DFT results

monoclinic ordered Mo2.5W0.5Pt in #12 | MACE-MPA-0 (machine-learned potential) | volume of the unit cell 250.5 Å³ | number of atoms in the cell 16 | volume per atom 15.66 Å³
Sc3IrGe3 in Pnma | r²SCAN | volume of the unit cell 504.3 Å³ | number of atoms in the cell 28
In3Al4P4As3 in R3m | GGA-PBEsol | volume of the unit cell (hexagonal axes) 989.4 Å³ | number of formula units Z 3 | volume per atom 23.56 Å³
orthorhombic TiSnSb in #70 | GGA-PBE | volume of the unit cell 1061 Å³ | number of atoms in the cell 48
tetragonal RbTlAl2Te4 in #97 | r2SCAN+rVV10 | volume of the unit cell 513.9 Å³ | number of atoms in the cell 16
tetragonal YRhPb in #129 | r²SCAN | volume of the unit cell 139.3 Å³ | number of formula units Z 2 | volume per atom 23.21 Å³
trigonal TaVGaC in #164 | r²SCAN | volume of the unit cell (Z = 2) 104.5 Å³ | volume per atom 13.06 Å³
alpha-tantalum hemicarbide in #164 | GGA-PBE | volume of the unit cell (3 atoms) 41.83 Å³
ZrTiGeSi3 in C2 | GGA-PBEsol | volume of the unit cell (12 atoms) 185.5 Å³
SiGe5P8 in Pm | GGA-PBEsol | volume of the unit cell (14 atoms) 311.0 Å³ | volume per atom 22.21 Å³
orthorhombic PtCu in #38 | LDA | volume of the unit cell (Z = 2) 55.31 Å³
hexagonal LiGaGe in #186 | r2SCAN+rVV10 | volume of the unit cell (Z = 2) 101.2 Å³